Simulation summary

HfZr3Sb2P2 [P3m1] was studied in PET-OMAD-S (machine-learned potential), where its volume of the conventional unit cell equals 163.7 Å³ and its number of atoms in the cell equals 8.
Ca3Sc2Mn17Ge8 [Amm2] was studied in PBE, where its volume of the conventional unit cell (Z = 2) equals 937.2 Å³.
ZrSiC2 [R3m] was studied in PBEsol, where its volume of the conventional unit cell (hexagonal axes, Z = 3) equals 157.7 Å³.
BaGa2SnSe6 [C2/c] was studied in r²SCAN+rVV10, where its volume of the conventional unit cell (40 atoms) equals 1091 Å³ and its volume per atom equals 27.28 Å³.
Within BLYP, IrAuF6 [R-3] is found to have a volume of the conventional unit cell (hexagonal axes, 24 atoms) of 384.6 Å³.
Au2WTe4 [I-42m] was studied in r²SCAN+rVV10, where its volume of the conventional unit cell equals 421.7 Å³ and its number of atoms in the cell equals 14.
Within PBEsol, BaPbScTiO6 [F-43m] is found to have a volume of the conventional unit cell of 523.4 Å³ and a number of formula units Z of 4.
Within r2SCAN, skutterudite CoSb3 is found to have a volume of the conventional unit cell (32 atoms) of 742.6 Å³.
Within r²SCAN+rVV10, ordered MoBr3.5Cl0.5 [Cm] is found to have a volume of the conventional unit cell of 533.9 Å³ and a number of atoms in the cell of 20.
Within PBE, PbAu2ZrSe4 [Imm2] is found to have a volume of the conventional unit cell of 433.8 Å³ and a number of formula units Z of 2.
Fe3Ni2Pd3 [Pmmm] was studied in r2SCAN, where its volume of the conventional unit cell equals 103.0 Å³ and its number of formula units Z equals 1.
Co3Mn [P-6m2] was studied in SevenNet-0 (machine-learned potential), where its volume of the conventional unit cell (Z = 1) equals 41.42 Å³.
Within r²SCAN+rVV10, MnH2C6O4S [C2/c] is found to have a volume of the conventional unit cell (Z = 4) of 678.7 Å³.
Within r²SCAN+rVV10, BiSeO2 [P-1] is found to have a volume of the conventional unit cell of 841.0 Å³, a number of formula units Z of 12 and a volume per atom of 17.52 Å³.
NpRh8 [I4/mmm] was studied in r2SCAN, where its volume of the conventional unit cell equals 265.0 Å³ and its number of atoms in the cell equals 18.
Within r2SCAN, In3Ga2AlN6 [Cm] is found to have a volume of the conventional unit cell of 315.6 Å³ and a number of atoms in the cell of 24.
2H-AgInO2 was studied in r2SCAN, where its volume of the conventional unit cell equals 118.0 Å³, its number of atoms in the cell equals 8 and its volume per atom equals 14.75 Å³.
Y2Ru2Al [Cmce] was studied in r2SCAN, where its volume of the conventional unit cell (Z = 4) equals 400.0 Å³.
FrRb2Ag3Bi2 [R-3m] was studied in HSE06, where its volume of the conventional unit cell (hexagonal axes) equals 903.6 Å³, its number of formula units Z equals 3 and its volume per atom equals 37.65 Å³.
Pd6NiSn [P4/mmm] was studied in SOGGA, where its volume of the conventional unit cell (Z = 1) equals 115.7 Å³.
La2NiAl [R3m] was studied in r2SCAN, where its volume of the conventional unit cell (hexagonal axes) equals 293.9 Å³ and its number of atoms in the cell equals 12.
InGa [Cmcm] was studied in r2SCAN, where its volume of the conventional unit cell equals 179.1 Å³ and its number of formula units Z equals 4.
Within PBEsol, K2In2IBr5 [P1] is found to have a volume of the conventional unit cell of 363.8 Å³ and a number of formula units Z of 1.
Within LDA, CsMg4PAs2 [P4/mmm] is found to have a volume of the conventional unit cell (Z = 1) of 197.0 Å³ and a volume per atom of 24.62 Å³.
Within r²SCAN+D4, 2H-MoTe2 [P63/mmc] is found to have a volume of the conventional unit cell (Z = 2) of 155.3 Å³.
TiMnCo4 [F-43m] was studied in PBEsol, where its volume of the conventional unit cell equals 278.8 Å³ and its number of atoms in the cell equals 24.
Within PET-OMat-S (machine-learned potential), ordered Zr0.75Ti0.25Re2 [P3m1] is found to have a volume of the conventional unit cell of 207.7 Å³ and a number of atoms in the cell of 12.
Hf2Zr3Si4 [P21/c] was studied in r2SCAN, where its volume of the conventional unit cell equals 327.8 Å³, its number of atoms in the cell equals 18 and its volume per atom equals 18.21 Å³.
Within r2SCAN, 8H-SiC [P63mc] is found to have a volume of the conventional unit cell of 165.2 Å³ and a number of formula units Z of 8.
RbLiSi2O5 [P21] was studied in r2SCAN, where its volume of the conventional unit cell (18 atoms) equals 243.7 Å³.
Within r²SCAN+U, NaMnGe2O6 [C2/c] is found to have a volume of the conventional unit cell of 464.8 Å³ and a number of atoms in the cell of 40.
CoPt5 [P4/mmm] was studied in PBEsol, where its volume of the conventional unit cell equals 86.12 Å³ and its number of atoms in the cell equals 6.